LDA predicts that AlNiY in P-62m has a cell volume V (Z = 3) of 153.5 Å³.

r2SCAN gives BaCuGa3 in I4mm a cell volume V (10 atoms) of 212.8 Å³.

PBEsol predicts that InNaO2 in R-3m has a cell volume V (hexagonal axes, Z = 3) of 149.5 Å³ and a volume per atom of 12.46 Å³.

r2SCAN gives Ag4TeS5 in I4/m a cell volume V of 388.8 Å³ and a number of formula units Z of 2.

r2SCAN+rVV10 predicts that HfTi4MoN6 in C2/m has a cell volume V (24 atoms) of 238.2 Å³ and a volume per atom of 9.924 Å³.

PBE gives Ho2Ni12P7 in P-6 a cell volume V of 258.9 Å³ and a number of atoms in the cell of 21.

r2SCAN gives Pt5SbSi in P4/mmm a cell volume V of 112.9 Å³, a number of formula units Z of 1 and a volume per atom of 16.13 Å³.

PET-MAD-S 1.6 (machine-learned potential) gives AlNb in I41/amd a cell volume V (Z = 4) of 133.8 Å³ and a volume per atom of 16.73 Å³.

PBEsol gives Sc4In3Te in Cmmm a cell volume V (Z = 2) of 386.3 Å³.

PBEsol predicts that FeSr2TeO6 in Fm-3m has a cell volume V (40 atoms) of 511.4 Å³ and a volume per atom of 12.78 Å³.

LDA predicts that Al4C2Ge in R3m has a cell volume V (hexagonal axes, Z = 3) of 295.3 Å³.

r2SCAN gives MoTe2 in Pnnm a cell volume V (Z = 2) of 143.7 Å³.

PBE+D3 predicts that Ca2NH in P-3m1 has a cell volume V of 64.82 Å³ and a number of formula units Z of 1.

r2SCAN+D3(BJ) predicts that In4Be2SiGeN8 in Amm2 has a cell volume V of 379.9 Å³ and a number of atoms in the cell of 32.

MACE-MPA-0 (machine-learned potential) predicts that Au2BaGeS2Se2 in P21212 has a cell volume V (Z = 2) of 447.4 Å³.

r2SCAN predicts that Cr3Ti2Ge4 in Pnma has a cell volume V of 544.3 Å³, a number of formula units Z of 4 and a volume per atom of 15.12 Å³.

r2SCAN predicts that AuAgSr2Ge2 in P-6m2 has a cell volume V of 154.0 Å³ and a number of atoms in the cell of 6.

PBEsol predicts that Cd4ZnSe5 in I-4 has a cell volume V of 538.8 Å³ and a number of atoms in the cell of 20.

PBEsol predicts that Li2CdSiTe3Se in Cm has a cell volume V of 446.3 Å³, a number of formula units Z of 2 and a volume per atom of 27.89 Å³.

r2SCAN gives Nb2SnO4 in Pmma a cell volume V of 197.3 Å³ and a number of formula units Z of 2.

r2SCAN+D3(BJ) gives TiS2 in R3m a cell volume V (hexagonal axes) of 172.4 Å³, a number of formula units Z of 3 and a volume per atom of 19.15 Å³.

LDA predicts that TaNbCN in Pmm2 has a cell volume V of 42.75 Å³ and a number of formula units Z of 1.

r2SCAN+rVV10 predicts that NbMo2TiTe4Se4 in Pm has a cell volume V of 287.7 Å³ and a number of formula units Z of 1.

PET-OMat-S+D3(BJ) (machine-learned potential) predicts that PtI2Br in C2/c has a cell volume V (Z = 8) of 984.1 Å³ and a volume per atom of 30.75 Å³.

PW91 predicts that AlGaP2 in R3m has a cell volume V (hexagonal axes) of 254.8 Å³, a number of atoms in the cell of 12 and a volume per atom of 21.23 Å³.

r2SCAN+rVV10 gives LuYCl6 in Amm2 a cell volume V of 372.3 Å³ and a number of formula units Z of 2.

PBE+D3(BJ) gives BiVC2 in P63mc a cell volume V of 132.6 Å³ and a number of atoms in the cell of 8.

r2SCAN gives InAlP2 in P3m1 a cell volume V of 91.92 Å³, a number of formula units Z of 1 and a volume per atom of 22.98 Å³.

r2SCAN+rVV10 predicts that gamma′-NiFe3N has a cell volume V of 52.95 Å³ and a number of formula units Z of 1.

r2SCAN gives Ta13Nb3 in Amm2 a cell volume V (32 atoms) of 577.0 Å³.

r2SCAN gives K2H4SnS2O10 in P-1 a cell volume V (Z = 1) of 245.9 Å³.

r2SCAN gives CuLaBaS2Se in Cmcm a cell volume V (24 atoms) of 642.3 Å³.